Simulation summary

CoAl on AlAs(110)
functional: r²SCAN
interfacial energy σ: 1.55 J/m²

In<sub>4</sub>Mg<sub>7</sub>Ca<sub>3</sub> [C2/m]
functional: r²SCAN
optical reflectivity R at 450 nm: 64 %
optical reflectivity R at 550 nm: 65 %
optical reflectivity R at 633 nm: 65 %
optical reflectivity R at 650 nm: 65 %

P63/mmc Hf3Al3C5(0001) on I-42d AgGaS2(101)
functional: r2SCAN+rVV10
remark: this method failed a lab check: work of separation
work of separation per unit area: 2.20 J/m²

ZrLu<sub>2</sub>O<sub>5</sub> [Cmcm]
functional: r²SCAN
density: 7.24 g cm⁻³
formation energy ΔE<sub>cp</sub> relative to the most competing phases: 37 meV per atom
E<sub>coh</sub>: 7.36 eV per atom

CoCuKBr<sub>5</sub> [C2/c]
functional: r2SCAN+U+rVV10
E above hull: 44 meV per atom
density: 4.08 g cm⁻³

RhCr<sub>3</sub>As<sub>4</sub> [P2/m]
functional: r²SCAN
C44: 42.2 GPa
C55: 88.3 GPa
C66: 87.1 GPa
C15: 0.1 GPa
C25: -4.1 GPa
C35: 5.3 GPa

ScVO3 [R-3]
functional: r²SCAN
incompressibility: 203 GPa

V3MoB4 [Pmm2]
functional: r²SCAN
imaginary part of the interband dielectric function at 0.5 eV: 46
imaginary part of the interband dielectric function at 0.75 eV: 33
imaginary part of the interband dielectric function at 1 eV: 32
imaginary part of the interband dielectric function at 1.25 eV: 36
imaginary part of the interband dielectric function at 1.5 eV: 30
imaginary part of the interband dielectric function at 2 eV: 22

SrAu2Sn2 [I4/mmm]
functional: r²SCAN
EFG tensor eigenvalue V<sub>zz</sub> for Sr: -0.48 ×10²¹ V/m²
EFG asymmetry parameter η at the Sr site: 0.00
magnitude of the Sr quadrupole coupling constant: 3.50 MHz
highest NQR transition frequency for Sr: 0.584 MHz
EFG tensor eigenvalue V<sub>zz</sub> for Sn: 6.34 ×10²¹ V/m²
EFG asymmetry parameter η at the Sn site: 0.00

Al<sub>2</sub>IrCo [Fm-3m]
functional: r²SCAN
fractional change in magnetic moment per fractional change in volume: 2.93
hydrostatic bulk modulus: 202 GPa

Ta<sub>9</sub>S<sub>2</sub> [I4/mmm]
functional: r2SCAN+rVV10
formation energy per atom: -0.39 eV per atom

orthorhombic Ta<sub>2</sub>ZnO<sub>6</sub>, point defect Ti<sub>Ta</sub>, site 4c at 0 0.78 0.25, in the growth that favours it most
functional: r2SCAN with HSE06 band edges
remark: further charges may be stable
formation energy for E<sub>F</sub> in the middle of the band gap: 0.26 eV

Ga<sub>2</sub>Ag<sub>2</sub>Te<sub>3</sub>Se [C2], point defect Va<sub>Te</sub>, site 2a at 0 0.71 0
functional: r2SCAN+rVV10 with HSE06 band edges
remark: further charges may be stable
zero-phonon line for hole capture in charge state -2: 0.70 eV
relaxation energy for hole capture in charge state -2: 0.11 eV
mean phonon energy of the q → q + 1 hole-capture transition with q = -2: 17 meV
lower-bound estimate of the Huang–Rhys parameter S for hole trapping in charge state -2: 6.5
classical hole capture barrier (q = -2): 0.78 eV
free-to-bound emission peak (radiative hole capture, initial q = -2): 0.59 eV

Y2MgPd3 [P-3m1]
functional: r²SCAN
optical reflectivity R at 450 nm: 34 %
optical reflectivity R at 550 nm: 52 %
optical reflectivity R at 633 nm: 74 %
optical reflectivity R at 650 nm: 76 %

RuGdB<sub>2</sub> [Pnma]
functional: r²SCAN
unscreened plasma frequency: 2.59 eV
square root of the mean-square Fermi velocity: 2.40 ×10⁵ m/s
ρ·λ: 19.1 ×10⁻¹⁶ Ω m²
ω<sub>p</sub>,min: 1.98 eV
maximum Drude plasma frequency: 3.10 eV
resistivity scaling figure of merit ρλ for the best axis: 13.3 ×10⁻¹⁶ Ω m²

NaMoIn2F6 [Fm-3m]
functional: r²SCAN
formation energy per atom: -2.36 eV per atom

PtSnO<sub>4</sub> [P2/m]
functional: AM05
remark: without LO-TO splitting
maximum zone-center phonon frequency (no LO-TO splitting): 728 cm^-1

GaAl<sub>3</sub>Sc<sub>4</sub>O<sub>12</sub> [P-1]
functional: SevenNet-0 (machine-learned potential)
V/N: 9.8 A^3/atom

RuPoBr<sub>6</sub> [P-1]
functional: r2SCAN+rVV10
V/N: 31.3 A^3/atom

Mg6CdZn [I4/mmm]
functional: mBEEF
V/N: 20.9 A^3/atom

SnGa<sub>2</sub>ZnN<sub>4</sub> [Pmm2]
functional: HSE
calculated min. direct gap: 1.098 eV

BiMgSr<sub>2</sub>Sb [Cmc2<sub>1</sub>]
functional: r2SCAN+rVV10
remark: without LO-TO splitting
maximum zone-center phonon frequency (no LO-TO splitting): 245 cm^-1

amorphous (SiO<sub>2</sub>)<sub>0.779</sub>(ZrO<sub>2</sub>)<sub>0.168</sub>(B<sub>2</sub>O<sub>3</sub>)<sub>0.053</sub>
functional: r2SCAN+rVV10
remark: a learned potential made the glass
Born effective charge averaged over B atoms: 2.28 e
Born effective charge averaged over O atoms: -1.72 e
Born effective charge averaged over Si atoms: 3.31 e
Born effective charge averaged over Zr atoms: 4.27 e

AlNi<sub>2</sub>Si [P6<sub>3</sub>/mmc]
functional: r²SCAN
L* value: 76
CIE 1976 a* coordinate: -3
CIELAB b* (+ yellow, − blue): 5
CIELAB chroma C*: 5

Al<sub>4</sub>NiCa [Cmcm]
functional: r²SCAN
(ρλ)_max (worst transport axis): 23.7 ×10⁻¹⁶ Ω m²

Mg<sub>3</sub>SbN [Pm-3m]
functional: DD-r2SCANH with spin-orbit coupling
minimum direct energy gap less the fundamental gap with the dielectric-dependent hybrid DD-r²SCANH: 0.11 eV

Fe<sub>2</sub>RuCrP<sub>4</sub> [Pm]
functional: r2SCAN+SOC
net magnetic moment μ: 0.28 μB/atom

CaAs<sub>2</sub>F<sub>12</sub> [P-4m2], holes
functional: r2SCAN with spin–orbit coupling
remark: The holes are so heavy that they may hop rather than move in bands, which the calculation assumes
S at carrier concentration 1e+18 cm⁻³ and T = 600 K: 845 μV/K
S at carrier concentration 1e+19 cm⁻³ and T = 600 K: 647 μV/K
S at carrier concentration 1e+20 cm⁻³ and T = 600 K: 448 μV/K
S at carrier concentration 1e+21 cm⁻³ and T = 600 K: 252 μV/K

In<sub>2</sub>Cd<sub>4</sub>ZnS<sub>8</sub> [I-4m2]
functional: r2SCAN0
remark: doubtful: it includes the strain energy of another functional's geometry
excess enthalpy over a mechanical mixture of I-4m2 Zn<sub>5</sub>In<sub>2</sub>S<sub>8</sub> and I-4m2 Cd<sub>5</sub>In<sub>2</sub>S<sub>8</sub>: 5.809 meV per atom

Zn<sub>2</sub>HgS<sub>3</sub> [R3m]
functional: GGA-PBEsol
lowest zone-center optical phonon frequency (negative if imaginary): 31.64 cm^-1

C<sub>17</sub>H<sub>18</sub>N<sub>2</sub>O<sub>3</sub> [P-1]
functional: r2SCAN+rVV10 shifted to the HSE06 gap
direct absorption onset at α = 1 μm⁻¹: 3.32 eV
calculated optical absorption onset relative to E<sub>g</sub>: 0.09 eV
direct absorption onset at α = 10 μm⁻¹: 3.32 eV
absorption coefficient at 589 nm from direct transitions: 0.00 per μm
maximum theoretical PV efficiency for a 0.5-micrometer-thick absorber (direct absorption only): 2.1 %

Al<sub>3</sub>Mn<sub>4</sub>Si [P4/mmm]
functional: GGA-PBEsol
density of states within about 0.2 eV of the Fermi energy: 0.824 states/eV per atom
spin polarisation in the vicinity of the Fermi level: -67.71 %
isotropic shear modulus μ (Hill approximation): 73.85 GPa
polycrystalline Young's modulus (Hill): 194.4 GPa
elastic modulus C<sub>11</sub>: 249.6 GPa
elastic modulus C<sub>12</sub>: 127.2 GPa